Sb(0001)/rutile-structured SnO<sub>2</sub>(101) interface / r2SCAN+rVV10 with HSE06 band edges / Schottky barrier to the conduction band: -0.111 eV
Sr<sub>3</sub>Pd<sub>2</sub>Au<sub>3</sub> in Cmcm, #63 / r2SCAN meta-GGA / mean atoms-in-molecules (AIM) basin volume for Sr: 19.7 Å³ / mean atoms-in-molecules (AIM) basin volume for Pd: 26.8 Å³ / mean atoms-in-molecules (AIM) basin volume for Au: 31.6 Å³
Rh<sub>3</sub>Se<sub>2</sub> in C2/c, #15 / r2SCAN meta-GGA / Se-site V<sub>zz</sub>: 7.32 ×10²¹ V/m² / asymmetry parameter η of the Se EFG tensor: 0.57
EuH<sub>2</sub> in Pnma, #62, at 300 K / r2SCAN meta-GGA / median mean free path Λ of thermal energy carriers: 32 nm / median speed of heat-carrying phonons: 1.6 km s⁻¹ / κ-weighted median phonon relaxation time: 20 ps
ordered Ba<sub>0.5</sub>Ca<sub>0.5</sub>Se in R-3m, #166 / r2SCAN+rVV10 shifted to the HSE06 gap / n<sub>∞</sub>: 2.23 / high-frequency relative permittivity: 4.99 / index of refraction n for 589 nm light: 2.36 / Δn (long-wavelength limit): 0.015 / double refraction for 589 nm light: 0.024 / V<sub>d</sub>: 13
NiIn in P6/mmm, #191, on the lattice of CuIn / DFT (PBEsol) / net magnetization: 0.00 Bohr magnetons per atom
ordered Cd<sub>0.5</sub>Zn<sub>0.5</sub>Te<sub>0.5</sub>Se<sub>0.5</sub> in R3m, #160 / r2SCAN with spin–orbit coupling / spin splitting of the valence band: 0.00 meV / conduction-electron spin splitting: 6 meV / conduction band spin splitting parameter α<sub>c</sub>: 0.65 eV Å
ZrNb<sub>2</sub>Te<sub>6</sub> in C2/m, #12 / r2SCAN+rVV10 / E<sub>exf</sub> (unrelaxed layer): 26.0 meV Å⁻² / repeat distance per layer in the bulk: 6.71 Å / nearest atom-pair distance across the interlayer gap: 3.62 Å
CeRh<sub>2</sub>Au in P4/mmm, #123, (101) surface / r2SCAN meta-GGA / surface energy: 1.39 J/m2
Al<sub>2</sub>O<sub>3</sub> in C2/m, #12 / r2SCAN meta-GGA / energy separation ΔE to the next valence band: 0.36 eV
Hf<sub>2</sub>V<sub>3</sub>Ni in R-3m, #166 / PBEsol with spin–orbit coupling / plasma frequency: 3.1 eV / rms Fermi velocity: 0.24 ×10⁶ m/s / electron–phonon coupling-weighted log-average phonon energy ħω_log: 18 meV / coupling-weighted RMS phonon energy: 21 meV / electron-phonon coupling constant λ times mean square phonon energy: 250 meV² / phonon energy at which the cumulative electron-phonon coupling λ(ω) reaches half its total: 22 meV
FeGa5 in I4/mcm / r2SCAN meta-GGA / modulus of rigidity (G): 42.2 GPa / elastic modulus (E): 108 GPa / Poisson's ratio: 0.28 / density: 7.00 g/cc / bulk modulus of elasticity: 81.9 GPa / universal elastic anisotropy index: 0.41